Simulation summary

| crystal | space group | method | result |
|---|---|---|---|
| Zr2VS4Se2 | P3m1 | rev-vdW-DF2 | cell volume 199.0 Å³; number of formula units Z 1 |
| TiFe3Co4 | Pmmm | r2SCAN | cell volume (Z = 1) 95.04 Å³ |
| Nd2MgFeO6 | P21/c | r²SCAN+U | cell volume (Z = 2) 235.8 Å³ |
| Rh4PtAl5 | P4/mmm | r2SCAN | cell volume 134.7 Å³; number of formula units Z 1 |
| CuGa2AsTe2 | I-4m2 | r²SCAN+rVV10 | cell volume (12 atoms) 304.4 Å³ |
| SiSn | Ama2 | PET-MAD-S 1.6 (machine-learned potential) | cell volume (16 atoms) 436.0 Å³ |
| rock salt HgSe | - | PET-OMat-S (machine-learned potential) | cell volume (Z = 4) 196.2 Å³ |
| LaYCu2O4 | P-3m1 | HSE06 | cell volume (8 atoms) 133.8 Å³; volume per atom 16.72 Å³ |